## matlockite-type bismuthyl iodide
r²SCAN results
conventional cell volume (Z = 2): 154.3 Å³

## VMoRh10 (Imm2)
SevenNet-0 (machine-learned potential) results
conventional cell volume (Z = 2): 341.7 Å³

## Cs2Rb2Na8As3P (#42)
r²SCAN results
conventional cell volume: 2068 Å³
number of atoms in the cell: 64

## ZrVMn (#74)
GGA-PBEsol results
conventional cell volume: 178.2 Å³
number of formula units Z: 4

## CoPd3 (#187)
r²SCAN results
conventional cell volume: 56.44 Å³
number of formula units Z: 1

## Sn2TeSe (#123)
SevenNet-l3i5 (machine-learned potential) results
conventional cell volume: 121.2 Å³
number of formula units Z: 1

## LiY4S5 (#87)
r²SCAN results
conventional cell volume: 414.0 Å³
number of atoms in the cell: 20
volume per atom: 20.70 Å³

## germanium(II) chloride (#148)
r2SCAN+rVV10 results
conventional cell volume (hexagonal axes, 27 atoms): 750.1 Å³

## DyGaO3 (Pnma)
r2SCAN+rVV10 results
conventional cell volume: 218.0 Å³
number of formula units Z: 4

## zinc telluride (#186)
GGA-PBE results
conventional cell volume: 238.4 Å³
number of atoms in the cell: 8

## Zr4AuIn3 (#123)
r²SCAN results
conventional cell volume (8 atoms): 170.5 Å³

## Pd6AgAu3Sb2 (#8)
LDA results
conventional cell volume: 383.6 Å³
number of atoms in the cell: 24

## BaCuScTe3 (Cmcm)
r²SCAN results
conventional cell volume: 710.2 Å³
number of formula units Z: 4
volume per atom: 29.59 Å³

## Ta2CAl (#166)
GGA-PBEsol results
conventional cell volume (hexagonal axes, 12 atoms): 173.4 Å³
volume per atom: 14.45 Å³

## KBi (P4/mmm)
vdW-DF-cx results
conventional cell volume (Z = 4): 275.7 Å³

## WSTe (#6)
r2SCAN+D3(BJ) results
conventional cell volume: 267.1 Å³
number of atoms in the cell: 12

## Sc3ZnIn2 (P4/mmm)
r2SCAN+D3(BJ)+SOC results
conventional cell volume (6 atoms): 123.2 Å³
volume per atom: 20.54 Å³

## PdSnIn2 (Cmmm)
GGA-PBEsol results
conventional cell volume (Z = 2): 190.2 Å³
volume per atom: 23.77 Å³

## CuSiBiS (#160)
r²SCAN results
conventional cell volume (hexagonal axes, 12 atoms): 278.1 Å³
volume per atom: 23.18 Å³

## RhPd5 (#65)
r²SCAN results
conventional cell volume: 178.2 Å³
number of formula units Z: 2

## MgMn2F6 (P42/mnm)
r2SCAN+U results
conventional cell volume (Z = 2): 222.8 Å³

## Zr4SiC2S (#187)
r²SCAN results
conventional cell volume (Z = 1): 127.1 Å³

## cubic LaTiO3 (Pm-3m)
r²SCAN results
conventional cell volume: 60.85 Å³
number of atoms in the cell: 5

## In3GaSb4 (#166)
GGA-PBEsol results
conventional cell volume (hexagonal axes): 633.2 Å³
number of formula units Z: 3
volume per atom: 26.38 Å³

## nickel
r²SCAN results
conventional cell volume (4 atoms): 42.09 Å³

## Y3Au2Zn (#123)
GGA-PBEsol results
conventional cell volume (6 atoms): 132.9 Å³

## SnSi3 (#156)
PET-OMat-S (machine-learned potential) results
conventional cell volume: 95.75 Å³
number of formula units Z: 1
volume per atom: 23.94 Å³

## Al2PAs (#156)
PET-MAD-S 1.6 (machine-learned potential) results
conventional cell volume: 86.92 Å³
number of formula units Z: 1

## BaHfN2 (#160)
MACE-MPA-0 (machine-learned potential) results
conventional cell volume (hexagonal axes, Z = 3): 242.5 Å³

## LaYO3 (P2/m)
GGA-PBEsol results
conventional cell volume: 146.9 Å³
number of formula units Z: 2

## barium hexafluoridorhodate(IV) (#166)
r²SCAN results
conventional cell volume (hexagonal axes, Z = 3): 348.5 Å³

## Rb2Ba2SeS2 (#166)
HSE results
conventional cell volume (hexagonal axes): 754.7 Å³
number of atoms in the cell: 21